Calculated properties

[r2SCAN] orthorhombic BaClO3V(1 0 0) slab (space group Pnma, #62), top layer Ba, then O, from the bulk band edges: surface electron affinity = 2.99 eV
[r2SCAN+rVV10] monoclinic AgInMg2Se4(0 1 0) slab (space group Cm, #8), top layer AgInMg2Se4, then AgInMg2Se4, from the bulk band edges: surface electron affinity = 4.85 eV
[r2SCAN] tetragonal BiGaPt2Ti2(1 1 2) slab (space group I-42d, #122), top layer GaBi, then Pt, from the bulk band edges: surface electron affinity = 4.01 eV
[HSE06] cubic F6SnSr(1 0 0) slab (space group Fm-3m, #225), top layer F, then SrSnF4, from the bulk band edges: surface electron affinity = 3.24 eV
[vdW-DF3-opt1] orthorhombic NiRb2Sb2(1 0 0) slab (space group Cmcm, #63), 14.7 Å thick film: surface electron affinity = 2.75 eV
[HSE06] tetragonal ClCsF3Sb(1 1 2) slab (space group I-42m, #121), top layer SbF2, then 2 F, from the bulk band edges: surface electron affinity = 1.93 eV
[HISS] I6Mg2Mn, neutral I vacancy in a sheet, supercell size: 36 atoms: electron affinity = 2.65 eV
[rev-vdW-DF2] triclinic AlCdCl4 (space group P-1, #2), atomically thin sheet, number of layers: 2: surface electron affinity = 3.80 eV
[HSE06] hexagonal GaO3Sc(21-30) slab (space group P63cm, #185), top layer a half layer of O, then 0.5 Ga (out of ScGaO), a half layer of O, ScGa0.5O2 (out of GaO3Sc) and GaO3Sc, from the bulk band edges: surface electron affinity = 2.31 eV
[HSE06] triclinic Br3H3NSc(0 1 0) slab (space group P-1, #2), top layer Br, then Br and H, from the bulk band edges: surface electron affinity = 3.65 eV
[LDA] monoclinic GeMgO3 (space group P21/m, #11), atomically thin sheet, number of layers: 2: surface electron affinity = 4.74 eV
[HSE06] BaP2 (space group P21/c), (10-1) surface, ending in Ba over P, from the bulk band edges: surface electron affinity = 2.87 eV
[r2SCAN] MgO (space group Fm-3m), (210) surface, ending in half a plane of MgO over MgO, from the bulk band edges: surface electron affinity = -0.08 eV [observed: MgO (rocksalt, Fm-3m): surface electron affinity 0.85 eV (300 K)]
[PBEsol] CsHgBrI2 (space group P21/m), (100) surface, 7.8 Å film: surface electron affinity = 3.38 eV
[r2SCAN+rVV10] orthorhombic C8H4N4O2Pb(0 0 1) slab (space group C2221, #20), top layer 2 H, then O, from the bulk band edges: surface electron affinity = 2.82 eV
[WC] orthorhombic Ge3Si2Sn(1 1 0) slab (space group Cmc21, #36), H-terminated 7.9 Å slab: surface electron affinity = 3.30 eV